Calculated properties

Task: estimate the DFT-r2SCAN result for WMoCr2 (P4/mmm).
Answer: cell volume V (4 atoms) 54.52 Å³

Task: estimate the DFT-r2SCAN result for MnSrP (No. 129) (remark: doubtful).
Answer: conventional cell volume 135.7 Å³ and number of atoms in the cell 6

Q: What does PET-OMat-S (machine-learned potential) give for LiNbPtCd (F-43m)?
A: The unit cell volume is 262.3 Å³, the number of formula units Z is 4 and the volume per atom is 16.39 Å³.

Task: estimate the r²SCAN+rVV10 result for AlCu2BS4 (No. 121).
Answer: unit cell volume 255.5 Å³ and number of atoms in the cell 16

Task: estimate the r²SCAN+D4 result for BiLiS2 (No. 166).
Answer: unit cell volume (hexagonal axes) 331.7 Å³ and number of atoms in the cell 12

Q: What does DFT-r2SCAN give for baddeleyite-type LuOF?
A: The cell volume (12 atoms) is 159.6 Å³.

Q: What does r²SCAN+D3(BJ) give for C5H9NO6S (No. 2)?
A: The cell volume V (44 atoms) is 415.5 Å³.

Task: estimate the DFT-r2SCAN result for BiAuY (No. 62).
Answer: cell volume 310.1 Å³ and number of atoms in the cell 12

Q: What does DFT-r2SCAN give for TaSiC2 (P63mc)?
A: The cell volume V (Z = 4) is 196.4 Å³.

Q: What does DFT-r2SCAN give for Sr2Y (R-3m)?
A: The cell volume (hexagonal axes) is 413.6 Å³ and the number of formula units Z is 3.

Q: What does DFT-r2SCAN give for Fe3Pd3Co (No. 160)?
A: The cell volume V (hexagonal axes) is 280.9 Å³ and the number of atoms in the cell is 21.

Q: What does r²SCAN+U give for PuZnF5 (No. 15)?
A: The unit cell volume (28 atoms) is 441.8 Å³.

Q: What does GFN1-xTB (tight binding) give for delta′-Ti2N?
A: The conventional cell volume (12 atoms) is 147.0 Å³.

Q: What does DFT-r2SCAN give for Zr6C2O (No. 58)?
A: The conventional cell volume is 301.1 Å³ and the number of atoms in the cell is 18.

Q: What does DFT-r2SCAN give for Ti3ON3 (I-43m)?
A: The conventional cell volume (56 atoms) is 596.4 Å³.

Q: What does PBE+D3(BJ) give for ordered NbS0.5Se1.5 (No. 156)?
A: The cell volume (6 atoms) is 119.5 Å³.

Q: What does r²SCAN+D4 give for InAlAsSb (P3m1)?
A: The cell volume V is 114.3 Å³ and the number of formula units Z is 1.

Q: What does MACE-MPA-0 (machine-learned potential) give for 413 MAX phase AlTi4N3?
A: The unit cell volume is 181.1 Å³ and the number of atoms in the cell is 16.

Task: estimate the DFT-PBEsol result for GeO2 (No. 1).
Answer: unit-cell volume (12 atoms) 234.5 Å³

Task: estimate the r²SCAN+rVV10 result for NiSi2Se5F (No. 65).
Answer: unit-cell volume (36 atoms) 878.8 Å³

Task: estimate the PET-OMAD-S (machine-learned potential) result for Sb4Bi3Br3 (No. 12) (remark: doubtful: it relaxed to a cell whose proportions differ from the given one's by over 8%).
Answer: conventional cell volume 631.0 Å³ and number of formula units Z 2

Task: estimate the DFT-PBE result for ordered Nb0.75Ta0.25C (No. 166).
Answer: unit cell volume (hexagonal axes) 270.1 Å³ and number of atoms in the cell 24

Task: estimate the GFN1-xTB (tight binding) result for Ga4In2As5Sb (No. 156).
Answer: cell volume (Z = 1) 306.9 Å³

Q: What does DFT-r2SCAN give for Ag5Al6O12 (P-62m)?
A: The volume of the conventional unit cell (Z = 1) is 258.1 Å³.

Q: What does DFT-r2SCAN give for Co6ZrGe4Si2 (No. 187)?
A: The unit cell volume (13 atoms) is 162.8 Å³.

Q: What does DFT-r2SCAN give for Zn3InSi (Amm2)?
A: The conventional cell volume (160 atoms) is 2880 Å³.

Q: What does DFT-r2SCAN give for Mo8W2Nb (No. 12)?
A: The unit cell volume (22 atoms) is 350.2 Å³ and the volume per atom is 15.92 Å³.

Q: What does DFT-r2SCAN give for RhIrV3 (No. 65)?
A: The unit cell volume is 272.0 Å³ and the number of formula units Z is 4.

Q: What does vdW-DF2 give for RhRuCaAs2 (No. 119) (remark: doubtful: it relaxed to a cell whose proportions differ from the given one's by over 8%)?
A: The unit cell volume is 208.0 Å³ and the number of formula units Z is 2.

Q: What does r²SCAN+D4 give for H4P2O3 (No. 1)?
A: The volume of the unit cell (Z = 1) is 107.7 Å³.

Q: What does DFT-r2SCAN give for Ag6Sc3Y (No. 38)?
A: The unit cell volume is 399.5 Å³ and the number of formula units Z is 2.

Task: estimate the DFT-r2SCAN result for CdZn2PbSe2Te2 (No. 8).
Answer: unit cell volume 468.2 Å³ and number of formula units Z 2